{"compound": "TaIr5", "space_group": "Cmmm", "method": "SevenNet-0 (machine-learned potential)", "unit cell volume [Å³]": 180.3, "number of formula units Z": 2, "volume per atom [Å³]": 15.03}
{"compound": "Lu2Si2O7 (lutetium disilicate)", "space_group": "C2/m", "method": "DFT (PBEsol)", "unit cell volume (22 atoms) [Å³]": 275.1, "volume per atom [Å³]": 12.50}
{"compound": "Na2ZnSnO4", "space_group": "Pc", "method": "r2SCAN+rVV10", "unit cell volume [Å³]": 229.0, "number of atoms in the cell": 16, "volume per atom [Å³]": 14.31}
{"compound": "KFeC3N3", "space_group": "R-3m", "method": "r2SCAN meta-GGA", "unit cell volume (hexagonal axes) [Å³]": 731.0, "number of atoms in the cell": 48}
{"compound": "Be3Ac4O9", "space_group": "Amm2", "method": "r2SCAN meta-GGA", "unit cell volume (32 atoms) [Å³]": 504.3}
{"compound": "NiMgO3", "space_group": "P6_3/mmc", "method": "r2SCAN+U", "unit cell volume (10 atoms) [Å³]": 100.3, "volume per atom [Å³]": 10.03}
{"compound": "BeCaO2", "space_group": "I-42d", "method": "PET-OMat-S (machine-learned potential)", "unit cell volume (Z = 4) [Å³]": 167.1}
{"compound": "GaReW2", "space_group": "P4/nmm", "method": "r2SCAN meta-GGA", "unit cell volume (8 atoms) [Å³]": 121.0}
{"compound": "Co3PdSi8", "space_group": "Cmmm", "method": "DFT-LDA", "unit cell volume [Å³]": 309.6, "number of formula units Z": 2}
{"compound": "Zn2RuZr3", "space_group": "P4/mmm", "method": "r2SCAN+SOC", "unit cell volume (Z = 1) [Å³]": 107.9, "volume per atom [Å³]": 17.98}
{"compound": "Pt5Co", "space_group": "P4/mmm", "method": "OFR2", "unit cell volume [Å³]": 86.61, "number of atoms in the cell": 6, "volume per atom [Å³]": 14.43}
{"compound": "CsYNi4As4", "space_group": "C2/m", "method": "rSCAN", "unit cell volume [Å³]": 415.1, "number of atoms in the cell": 20, "volume per atom [Å³]": 20.75}